Simulation summary

## Cd$_4$TeS$_3$ (P$\bar{4}$3m)
r2SCAN+rVV10 results
total spin moment per formula unit: 0.00 μB

## KSrRh$_4$B$_4$ (P4/mmm)
PBEsol results
total spin moment: 0.00 μB per formula unit

## Ni$_9$Pt$_2$Mn (P4/mmm)
LDA results
remark: another spin order may be lower
magnetic moment: 9.56 μB per formula unit

## Sr$_2$SeI$_2$ (P$\bar{3}$m1)
vdW-DF3-opt2 results
magnetic moment: 0.00 μB per formula unit

## Y$_3$In$_2$Ga$_3$O$_{12}$ garnet
HSE06 results
total spin moment per formula unit: 0.00 μB

## Ba2ReNiO6 (Fm-3m)
PBEsol+U results
total spin moment per formula unit: 2.13 μB

## Th2S3 (Pnma)
rev-vdW-DF2 results
magnetic moment per formula unit: 0.00 μB

## UTeBr$_3$ (P2/c)
r2SCAN+rVV10 results
magnetic moment: 2.0 μB per formula unit

## BaNd2Ir2H12Te (C2/m)
r2SCAN results
remark: 4f moments left out
net moment per formula unit: 0.00 μB

## MgCdHgMnO$_4$ (Cm)
HSE06 results
remark: not the ground state
total spin moment: 4.97 μB per formula unit

## Co$_2$Pt$_2$Ni$_3$ (Cm)
r2SCAN results
remark: another spin order may be lower
total magnetic moment: 6.46 μB per formula unit

## rutile cobalt fluoride
BLYP results
remark: in its own antiferromagnetic order
magnetic moment: 0.00 μB per formula unit

## MgV2O4 (I41/amd)
N12 results
total magnetic moment: 0.00 μB per formula unit

## bismuth niobate (P2/c)
r2SCAN+rVV10 results
magnetic moment: 0.00 μB/formula unit

## Mn$_2$Am$_2$O$_7$ (Fd$\bar{3}$m)
r2SCAN+U results
magnetic moment: 18.00 μB per formula unit

## Mn$_5$FeSn$_2$ (Amm2)
LDA results
remark: another spin order may be lower
total spin moment: 11.81 μB per formula unit

## FeCoSn$_2$ (P6/mmm)
LDA results
remark: another spin order may be lower
total magnetic moment per formula unit: 1.47 μB

## Zr2TaGe2 (P4/mbm)
r2SCAN results
magnetic moment per formula unit: 0.00 μB

## Ru2VSi (Fm-3m)
r2SCAN results
remark: the magnetic order is undecided
magnetic moment: 0.00 μB/formula unit

## antiperovskite Fe$_3$RhN (Pm$\bar{3}$m)
r2SCAN results
magnetic moment: 9.61 μB/formula unit

## CsCaUCl$_6$ (P$\bar{3}$1c)
r2SCAN+U results
magnetic moment per formula unit: 3.00 μB

## Mn$_2$PI (P$\bar{3}$m1)
r2SCAN results
total spin moment: 0.00 μB per formula unit

## MnTc(BO$_3$)$_2$ (R$\bar{3}$)
r2SCAN+U results
net moment per formula unit: 2.0 μB

## La$_2$CrO$_2$I$_4$ (C2/m)
r2SCAN+U results
remark: the magnetic order is undecided
magnetic moment: 4.00 μB per formula unit

## FeSn2 (I4/mcm)
vdW-DF-C09 results
remark: not the ground state
total spin moment: 1.69 μB per formula unit

## neptunyl fluoride (R$\bar{3}$m)
r2SCAN+D3(BJ) results
remark: other calculations of this phase find no net moment
magnetic moment per formula unit: 1.0 μB

## manganese(II) metaphosphate (P$\bar{3}$1m)
LDA+U results
remark: another spin order may be lower
magnetic moment: 5.00 μB/formula unit

## Gd$_5$O$_4$(TeO$_3$)$_2$Cl$_3$ (C2/m)
r2SCAN results
total spin moment: 0.00 μB per formula unit

## Sr3PtCd5 (C2)
r2SCAN results
magnetic moment: 0.00 μB/formula unit

## α-Ga$_4$GeO$_8$ (C2/m)
r2SCANh results
net magnetic moment: 0.00 μB per formula unit

## Al$_5$MoRh$_4$ (P4/mmm)
r2SCAN results
remark: another spin order may be lower
magnetic moment per formula unit: 0.79 μB

## AlGeO3 (C2/m)
r2SCAN results
magnetic moment per formula unit: 0.00 μB